First-principles data

Ba2LaIrO6 (C2/m), +0.5% biaxial strain in the (001) plane by HSE => net spin moment 0.20 μB per atom
Ni3RuPt (P-1) by r²SCAN => net spin moment 0.68 μB per atom
Ta3WB4 (Amm2) by r²SCAN => net spin moment 0.00 μB per atom
Ag2SnSe2S (Cmc2_1) by r2SCAN+rVV10 => net spin moment 0.00 μB per atom
ZrO2-type SnO2 (Pbca) by r²SCAN => net spin moment 0.00 μB per atom
Sc3Te2S (C2/m) by r2SCAN+rVV10 => net spin moment 0.00 μB per atom
YFeF6 (Fm-3m) by N12 => net spin moment 0.62 μB per atom
Nb2Mn (I4/mmm) by r²SCAN => net spin moment 0.00 μB per atom
Li2Ba3Zr(PO4)4 (P3) by r²SCAN => net spin moment 0.00 μB per atom
CuBe3GaO5 (R3m) by r²SCAN => net spin moment 0.00 μB per atom
Na6MnSe4 (P6_3mc) by r2SCAN+rVV10 => net spin moment 0.00 μB per atom
AgCo4 (I4/m), (001) in-plane biaxial strain of +3%, no out-of-plane cell relaxation by r²SCAN => net spin moment 1.49 μB per atom
TiVC (P3m1) by r²SCAN => net spin moment 0.22 μB per atom
MnMoS4 (P-6m2) by r2SCAN+rVV10 => net spin moment 0.00 μB per atom
HfZr2N4 (Cmcm) by HSE => net spin moment 0.00 μB per atom
Li2UAt6 (P-31m) by r2SCAN+rVV10 => net spin moment 0.00 μB per atom
Ir2HfIn (I4/mmm) by r²SCAN => net spin moment 0.00 μB per atom
Ca5(O2)(PO4)3 (P6_3/m) by r²SCAN => net spin moment 0.05 μB per atom
C8H16CuF6N4O4V (P2/c) by r2SCAN+rVV10 => net spin moment 0.00 μB per atom
AgMg2InS4 (Cm) by r²SCAN => net spin moment 0.00 μB per atom
Sr11Ta3O18 (P-3) by r²SCAN => net spin moment 0.00 μB per atom
V2Fe3Pt4 (C2/m) by r²SCAN => net spin moment 0.67 μB per atom
Y2Ni2O5 (Pmc2_1) by r2SCAN+U => net spin moment 0.00 μB per atom
CrMnO2F2 (Cmmm) by optB88-vdW+U => net spin moment 1.17 μB per atom
MnCu2P2 (P-3m1) by r²SCAN => net spin moment 0.68 μB per atom
MgTi3Se6 (P2_1/m) by r2SCAN+rVV10 => net spin moment 0.20 μB per atom
MgIrTaO6 (P4_2nm) by r²SCAN => net spin moment 0.00 μB per atom
RbSc15Te16 (P-3m1) by r2SCAN+rVV10 => net spin moment 0.00 μB per atom
Ca3Mo2Si3O12 (Ia-3d) by r2SCAN+U => net spin moment 0.00 μB per atom
Ba3NiO4 (R3c) by r²SCAN (remark: the magnetic order is undecided) => net spin moment 0.25 μB per atom
Hf6MnAl2 (P-62m) by r²SCAN => net spin moment 0.00 μB per atom
Ba3NbFe2S9 (P-3m1), 2 GPa by r²SCAN => net spin moment 0.56 μB per atom